compound  symmetry  system  functional  remark  result  expt.
rhombohedral YOF  R-3m, no. 166  C_O, in the growth that favours it most  r2SCAN with HSE06 band edges  further charges may be stable  defect formation energy ΔH_D,q (q = +4, E_F = E_V) -7.98 eV; defect formation energy ΔH_D,q (q = +3, E_F = E_V) -5.15 eV; defect formation energy ΔH_D,q (q = +2, E_F = E_V) -2.66 eV; defect formation energy ΔH_D,q (q = 0, E_F = E_V) 4.02 eV; defect formation energy ΔH_D,q (q = -1, E_F = E_V) 7.59 eV  -
Si2N2O  Cmc21  vacancy of O next to a vacancy of Si  HSE  v_O–v_Si(-3) may not be converged; v_Si(-3) may not be converged; v_Si can rearrange into a lower defect  E_b for V_O (q = 0) + V_Si (q = -3) ⇌ (V_O-V_Si) (q = -3) (isolated defects minus complex) 2.57 eV  -
orthorhombic CaTiO₃  Pnma, no. 62  -  r2SCAN+rVV10  -  total magnetic moment per atom 0.00 μB/atom  -
AgSO4  Pnma  -  r2SCAN shifted to the HSE06 gap  -  refractive index extrapolated to infinite wavelength 2.43; electronic dielectric constant 5.89; real refractive index (589 nm) 4.07; double refraction at long wavelengths 0.321; birefringence Δn at 589 nm 1.490; direct-transition absorption onset at α = 1 × 10⁴ cm⁻¹ 1.81 eV  -
AgScTe₂  P-3m1, no. 164  holes  HSE06 with spin–orbit coupling  -  Seebeck coefficient (1e+18 cm⁻³ doping, 300 K) 298 μV/K; Seebeck coefficient (1e+19 cm⁻³ doping, 300 K) 126 μV/K; Seebeck coefficient (1e+20 cm⁻³ doping, 300 K) 36 μV/K  -
Si₂GeSn  Ama2, no. 40  -  SevenNet-0 (machine-learned potential)  -  volume 24.3 Å3/atom  -
Zr₅AlSn₃  P6₃/mcm, no. 193  -  PBEsol with spin–orbit coupling  -  ħω_p,a 1.8 eV; plasma frequency ω_p along c 3.9 eV  -
LaAu₂Al₂  P4/nmm, no. 129  -  r²SCAN  -  Fermi-level DOS including spin-orbit effects 0.52 per eV per atom  -
Ba3Zn2In3  Cmcm  -  r²SCAN  -  CIE L* 73; a* coordinate in CIELAB color space 2; CIELAB b* -6; chroma C* 6  -
HfS₂(0001) covered by YOF(0001)  -  -  r2SCAN+rVV10 with HSE06 band edges  -  VBO (YOF relative to HfS₂) -0.529 eV; CBO (YOF relative to HfS₂) 4.28 eV  -
F-43m BN(100) on Pm-3m KMnF3(100)  -  -  r2SCAN+rVV10  -  W_sep 1.81 J m-2; shortest distance across the interface 1.40 Å; interface dipole Δ 1.69 eV  -
SrHfWO₆  P-31c, no. 163  -  r²SCAN  -  average Bader charge of Sr 1.72 e; average Bader charge of Hf 2.70 e; average Bader charge of W 3.15 e; average Bader charge of O -1.26 e  -
U2Ru3Be  R-3m  -  r²SCAN  -  spectral reflectance R(λ) at 450 nm 61 %; spectral reflectance R(λ) at 550 nm 65 %; spectral reflectance R(λ) at 633 nm 64 %; spectral reflectance R(λ) at 650 nm 64 %  -
Mg₂NiRh₅B₂(310) slab  P4/mbm, no. 127  -  r²SCAN  -  specific surface energy 2.10 J m-2  -
TaMo3  Immm  -  PBEsol with spin–orbit coupling  -  ρ(300 K) 4.8 micro-ohm cm  -
Tl₂PbNp₃O₁₂  R-3m, no. 166  -  r²SCAN  -  Fermi-level DOS including spin-orbit effects 0.53 per eV per atom  -
OsTe₂  Pnnm, no. 58  F_Te, in the growth that favours it most  r2SCAN with HSE06 band edges  further charges may be stable  defect formation energy at mid-gap 3.14 eV  -
Na₂TlCrCl₈  P2/m, no. 10  -  HSE  -  max abs(m) in Cr atomic spheres 2.74 μ_B  -
Ag₅Mg₃  C2/m, no. 12  on the lattice of Ag5Ga3  HSE03  -  calculated electronic band gap 0.00 eV  -
Ba₈As₅Te  I-4, no. 82  -  r2SCAN+rVV10  -  principal EFG component V_zz at the Te site 4.25 ×10²¹ V/m²; Te-site field-gradient asymmetry parameter 0.00  -
Ba₂La₃Cu₂CmO₁₀  Amm2, no. 38  -  r²SCAN  -  convex hull distance ΔE_hull 2 meV atom⁻¹; atomisation energy per atom 5.96 eV per atom; mass per unit volume 7.53 g cm⁻³; total magnetic moment 5 μB per formula unit; formation enthalpy with spin-orbit coupling -2.856 eV per atom  -
TiTa₂S₉  P2₁/m, no. 11  -  r2SCAN+rVV10  -  E_exf 26.3 meV Å⁻²  -
NaCl-type BaO  -  wavelength: 248, thickness: 2000, diameter: 80, bias: 5, gap: HSE06, bands: semilocal  HSE06, with r2SCAN's spin-orbit correction  -  calculated bandgap of the photodiode absorber 3.26 eV  -
BaFe₂O₄  P6₃22, no. 182  -  r2SCAN+U  -  mass per unit volume 4.56 g cm⁻³  BaFe2O4 (hexagonal, P63/mmc): density = 4.78 g/cm³ (298 K, X-ray)